First-principles data

Crystal  Symmetry  Theory  Result
ordered In0.75Ga0.25P  R3m, rhombohedral  PBEsol  conventional cell volume (hexagonal axes, 24 atoms) 577.5 Å³
Mo2Al3  P4/m, tetragonal  HSE06  unit cell volume (Z = 2) 149.6 Å³; volume per atom 14.96 Å³
BaCa2O3  P-3m1, trigonal  r2SCAN0  unit-cell volume 95.22 Å³; number of atoms in the cell 6
La2Zn4Ge2CN  C2/m, monoclinic  PET-OMAD-S (machine-learned potential)  conventional cell volume (20 atoms) 336.6 Å³
zirconium tungstate  P213, cubic  HSE06  conventional cell volume (44 atoms) 778.4 Å³
calcite-type gallium borate  -  r2SCAN  unit-cell volume (hexagonal axes, Z = 6) 257.1 Å³
Tl2HgSnTe4  C222  r2SCAN+rVV10  unit cell volume (Z = 2) 553.1 Å³
Cr2Nb3N5  P-6m2, hexagonal  LDA  volume of the unit cell 94.47 Å³; number of atoms in the cell 10; volume per atom 9.447 Å³
half-Heusler NbCoGe  -  PBEsol  unit-cell volume (Z = 4) 179.7 Å³
Ti3Fe2Ga3  P-62m, hexagonal  HSEsol  unit-cell volume (8 atoms) 110.1 Å³
Nb2MoCo  P4/mmm  PBEsol  volume of the conventional unit cell 60.23 Å³; number of formula units Z 1
Na5LiSbAs  R3m  PBEsol  volume of the unit cell (hexagonal axes) 618.1 Å³; number of formula units Z 3
bismuth oxyselenide  I4/mmm, tetragonal  LDA  cell volume V 176.7 Å³; number of formula units Z 2
CSi3  P-4m2  PBEsol  volume of the conventional unit cell 117.1 Å³; number of formula units Z 2; volume per atom 14.63 Å³
PtThTe  I4/mmm  r2SCAN  cell volume (Z = 4) 316.6 Å³
TbFe6Sn6  Cmcm  PBE  unit cell volume 912.6 Å³; number of atoms in the cell 52
SrPdAs  Cmcm  PBEsol  cell volume 277.0 Å³; number of formula units Z 4
HfPt8  C2/m, monoclinic  MACE-MPA-0 (machine-learned potential)  volume of the unit cell 288.2 Å³; number of atoms in the cell 18
TaHfCN  P3m1, trigonal  LDA  volume of the conventional unit cell 45.34 Å³; number of atoms in the cell 4
Cr4Si3  C2/m, monoclinic  r2SCAN  cell volume V (154 atoms) 1896 Å³
SrDy2O4  Pnma, orthorhombic  r2SCAN  volume of the unit cell (Z = 4) 408.0 Å³
KGaAs  P4/nmm, tetragonal  r2SCAN  conventional cell volume (Z = 2) 162.8 Å³; volume per atom 27.13 Å³
IrCu3  Cmmm  PET-MAD-S 1.6 (machine-learned potential)  cell volume (Z = 2) 101.5 Å³
Mg2MnI4Br2  C2/m, monoclinic  rVV10  unit cell volume 578.2 Å³; number of atoms in the cell 18; volume per atom 32.12 Å³